Calculated properties

Mn₃Pd₁₂Al in #123
functional: r2SCAN meta-GGA
ρλ product along the least favorable axis: 11.1 ×10⁻¹⁶ Ω m²
spin polarization P of the electric current: 20 %

Sc8AgGa2 in C2/m
functional: r2SCAN meta-GGA
ρλ product along the least favorable axis: 64.7 ×10⁻¹⁶ Ω m²

Nb₄Co₂In₅ in #10
functional: r2SCAN meta-GGA
ρλ product along the least favorable axis: 57.7 ×10⁻¹⁶ Ω m²

CmZnAl3 in I4mm
functional: r2SCAN meta-GGA
ρλ product along the least favorable axis: 22.5 ×10⁻¹⁶ Ω m²

Sc6PtGa5 in Cmmm
functional: r2SCAN meta-GGA
ρλ product along the least favorable axis: 40.9 ×10⁻¹⁶ Ω m²

LaFe₂Al₃ in #191
functional: r2SCAN meta-GGA
ρλ product along the least favorable axis: 17.8 ×10⁻¹⁶ Ω m²
spin polarization P of the electric current: 51 %

Sr₂InSn₅ in #71
functional: r2SCAN meta-GGA
ρλ product along the least favorable axis: 13.9 ×10⁻¹⁶ Ω m²

CoCuGa₂ in #123
functional: r2SCAN meta-GGA
ρλ product along the least favorable axis: 33.1 ×10⁻¹⁶ Ω m²

La₆Rh₃Pt in #11
functional: r2SCAN meta-GGA
ρλ product along the least favorable axis: 37.7 ×10⁻¹⁶ Ω m²

Zr₂PtGa in #11
functional: r2SCAN meta-GGA
ρλ product along the least favorable axis: 20.2 ×10⁻¹⁶ Ω m²

La₆AlSb₂ in #189
functional: r2SCAN+rVV10
ρλ product along the least favorable axis: 81.7 ×10⁻¹⁶ Ω m²
spin polarization P of the electric current: 40 %

SrPt2Ge in Pnma
functional: r2SCAN meta-GGA
ρλ product along the least favorable axis: 31.4 ×10⁻¹⁶ Ω m²

TbRh₂Ge₂ in #139
functional: r2SCAN meta-GGA
ρλ product along the least favorable axis: 20.9 ×10⁻¹⁶ Ω m²

SrAuGa₃ in #63
functional: r2SCAN meta-GGA
ρλ product along the least favorable axis: 18.2 ×10⁻¹⁶ Ω m²

Co5ZnGa4 in P4/mmm
functional: r2SCAN meta-GGA
ρλ product along the least favorable axis: 27.3 ×10⁻¹⁶ Ω m²

Sc₄Rh₃Ga in #123
functional: r2SCAN meta-GGA
ρλ product along the least favorable axis: 21.2 ×10⁻¹⁶ Ω m²